Task: estimate the DFT (r2SCAN) result for YFe2Al3 [Cmcm].
Answer: Drude plasma energy ħΩ_p 3.01 eV, v$_{F}$,rms 4.07 ×10⁵ m/s, ρλ 24.7 ×10⁻¹⁶ Ω m², minimum unscreened plasma frequency 2.82 eV, Drude plasma energy (maximum over directions) 3.25 eV and product of resistivity and electron mean free path along the most favourable axis 22.9 ×10⁻¹⁶ Ω m²

Q: What does DFT (r2SCAN) give for rhombohedral SrMg$_{2}$TeO$_{6}$ [R$\bar{3}$, rhombohedral] (at p = 10 GPa)?
A: The minimum optical phonon frequency ω$_{min}$ at the Γ point (imaginary modes negative) is 101.2 1/cm, the one-third of the trace of the high-frequency dielectric tensor is 3.165, the n$_{avg}$ (long-wavelength limit, mean over directions) is 1.779 and the birefringence Δn (n$_{e}$ − n$_{o}$) is 0.037.

Task: estimate the DFT (r2SCAN) result for hexagonal EuPd$_{2}$Pt$_{3}$ [P6/mmm, hexagonal].
Answer: d$_{NN}$(Pt–Pt) 2.68 Å, Pd–Pt nearest-neighbor distance 2.70 Å and Eu–Pd nearest-neighbor distance 3.09 Å

Q: What does r2SCAN+rVV10 give for rhombohedral Sr$_{2}$SBr$_{2}$ [R$\bar{3}$m, rhombohedral]?
A: The volume per atom is 32.5 A^3/atom.

Task: estimate the DFT (r2SCAN) result for tetragonal zirconium oxysulfide.
Answer: ΔE(VB1–VB2) 0.00 eV

Task: estimate the DFT (r2SCAN) result for Mn2CoNi2PtAl2 [P-4m2].
Answer: Mn–Co nearest-neighbor distance 2.48 Å, Mn–Ni nearest-neighbor distance 2.48 Å, Co–Al nearest-neighbor distance 2.50 Å, Ni–Al nearest-neighbor distance 2.50 Å and Pt–Al nearest-neighbor distance 2.58 Å

Task: estimate the HSE06 + spin-orbit coupling result for holes in Mg2HgZnS4 [I-42m].
Answer: highest power factor normalised by the relaxation time at 300 K with a Seebeck coefficient of magnitude no less than 100 microvolts per K 20 ×10¹⁰ W/(m K² s)

Q: What does DFT (r2SCAN) give for tetragonal BaSr$_{3}$Zn$_{4}$ [P4/mmm, tetragonal]?
A: The modulus of rigidity (G) is 17.9 GPa, the Young's modulus is 43.7 GPa, the Poisson's coefficient ν is 0.23, the theoretical density is 4.51 g/cc, the K is 26.5 GPa and the A^U is 0.07.